First-principles data

formula & space group & theory & remark & result \\
\hline
LaF$_{3}$ & P6$_{3}$/mmc & DFT-PBEsol & - & unit cell volume (Z = 2) 107.6 Å³; volume per atom 13.45 Å³ \\
AgCuCdSiS$_{4}$ & I$\bar{4}$ & GAM & - & unit cell volume 352.4 Å³; number of atoms in the cell 16 \\
Zr$_{2}$Si$_{2}$AsTe & I4/mmm & DFT-r2SCAN & - & unit cell volume (24 atoms) 508.8 Å³ \\
Ni$_{3}$PtS$_{4}$ & Fmmm & DFT-r2SCAN & - & unit cell volume (32 atoms) 524.1 Å³ \\
MgAl6O10 & Cm & DFT-r2SCAN & - & unit cell volume (Z = 8) 1270 Å³ \\
CrMoN$_{2}$ & Pmm2 & MACE-MPA-0 (machine-learned potential) & - & unit cell volume 36.40 Å³; number of formula units Z 1 \\
V$_{2}$O$_{5}$ & Cc & DFT-r2SCAN & - & unit cell volume 377.4 Å³; number of atoms in the cell 28 \\
Ti$_{3}$GeO$_{8}$ & P$\bar{4}$m2 & rigid-ion Morse (force field) & - & unit cell volume 133.2 Å³; number of atoms in the cell 12 \\
Cd$_{4}$Hg$_{4}$S$_{7}$Se & Pm & SevenNet-0 (machine-learned potential) & - & unit cell volume 434.3 Å³; number of atoms in the cell 16; volume per atom 27.15 Å³ \\
Mg$_{2}$CoPtCu$_{4}$ & I4/mmm & MS-B86bl & not the ground state & unit cell volume 212.6 Å³; number of atoms in the cell 16 \\
Si3GeN4O2 & P1 & SevenNet-0 (machine-learned potential) & - & unit cell volume 126.4 Å³; number of formula units Z 1; volume per atom 12.64 Å³ \\
zincblende MgSe & - & r²SCAN+rVV10 & - & unit cell volume (8 atoms) 208.3 Å³ \\